When manganese niobium oxide (Mn4Nb2O9) [P-3c1] is calculated with B3LYP (remark: in its own antiferromagnetic order), the total magnetic moment is 0.00 μB per formula unit.
When bismuth gallium oxide (BiGaO3) [Cm] is calculated with r2SCAN+rVV10, the total magnetic moment is 0.00 μB per formula unit.
When Ba2N8Si5 [Pmn2_1] is calculated with r²SCAN, the total magnetic moment is 0.00 μB per formula unit.
When magnesium cobalt aluminum oxide (MgCoAl4O8) [F-43m] is calculated with B1WC (remark: another spin order may be lower), the total magnetic moment is 3.00 μB per formula unit.
We ran r²SCAN on sodium lanthanum tin sulfide (Na3La3Sn2S8) [R3m] and found that its total magnetic moment is 0.00 μB per formula unit.
We ran r²SCAN on intermetallic SmMo2Fe10 [Immm] (remark: 4f moments left out) and found that its total magnetic moment is 23.24 μB per formula unit.
We ran r²SCAN on intermetallic YFe [R-3m] and found that its total magnetic moment is 1.67 μB per formula unit.
When LiVN [P4/nmm] is calculated with r²SCAN, the total magnetic moment is 0.00 μB per formula unit.
We ran r²SCAN on intermetallic NaCaPt2Cd [Pmmm] and found that its total magnetic moment is 0.00 μB per formula unit.
When trivanadium tetrasulfide (V3S4) [C2/m] is calculated with r²SCAN, the total magnetic moment is 0.00 μB per formula unit.
When intermetallic Co3Rh [P-6m2] is calculated with GGA-PBEsol, the total magnetic moment is 5.51 μB per formula unit.
When ISbSr2 [R3m] is calculated with r2SCAN+rVV10, the total magnetic moment is 0.00 μB per formula unit.
We ran vdW-DF2 on intermetallic IrNi4 [Immm] (remark: another spin order may be lower) and found that its total magnetic moment is 2.34 μB per formula unit.
We ran r²SCAN on GaPSZn [Pmn2_1] and found that its total magnetic moment is 0.00 μB per formula unit.
When cesium gold plutonium telluride (CsAuPuTe3) [P2_1/m] is calculated with r2SCAN+rVV10, the total magnetic moment is 0.00 μB per formula unit.
We ran HSE on calcium indium phosphide (CaIn2P2) [P6_3/mmc] and found that its total magnetic moment is 0.00 μB per formula unit.
We ran r²SCAN on strontium lanthanum indium oxide (SrLaInO4) [C2/m] and found that its total magnetic moment is 0.00 μB per formula unit.
When BiRh3S6 [C2/m] is calculated with r2SCAN+rVV10, the total magnetic moment is 0.00 μB per formula unit.
We ran r2SCAN+rVV10 on SbTe4Y5 [I4/m] and found that its total magnetic moment is 0.00 μB per formula unit.
We ran r²SCAN on intermetallic CrMn2Co3 [Cmmm] and found that its total magnetic moment is 11.10 μB per formula unit.
We ran GGA-PBEsol on copper tin oxide (Cu2SnO4) [Fd-3m] (remark: another spin order may be lower) and found that its total magnetic moment is 2.00 μB per formula unit.
When potassium copper telluride (KCuTe) [P6_3/mmc] is calculated with r2SCAN+rVV10, the total magnetic moment is 0.00 μB per formula unit.
When Ba5Bi2Te2 [R-3m] is calculated with r2SCAN+rVV10, the total magnetic moment is 0.00 μB per formula unit.
We ran r2SCAN+U on iron(II) pyroborate (Fe2B2O5) [P-1] and found that its total magnetic moment is 0.00 μB per formula unit.
We ran r²SCAN on intermetallic Co8Ir2Pd9Sn [P4/mmm] (remark: the magnetic order is undecided) and found that its total magnetic moment is 0.00 μB per formula unit.
When rutile-type osmium(IV) oxide is calculated with r²SCAN, the total magnetic moment is 0.00 μB per formula unit.
When LaAuMn2 [R3m] is calculated with BLYP (remark: not the ground state), the total magnetic moment is 7.27 μB per formula unit.
We ran r2SCAN+rVV10 on potassium sodium barium oxide (KNaBaO2) [P-3m1] and found that its total magnetic moment is 0.00 μB per formula unit.
We ran GGA-PBEsol on Al2Ir2MnNiSc2 [P-4m2] (remark: another spin order may be lower) and found that its total magnetic moment is 1.57 μB per formula unit.
We ran GGA-PBE on calcium antimonide (Ca5Sb3) [P6_3/mcm] and found that its total magnetic moment is 0.76 μB per formula unit.
When K2ZnSb2Te5 [P21/m] is calculated with HSEsol, the total magnetic moment is 0.00 μB per formula unit.
We ran MGGAC on uranium platinum carbide (U2PtC2) [I4/mmm] and found that its total magnetic moment is 3.66 μB per formula unit.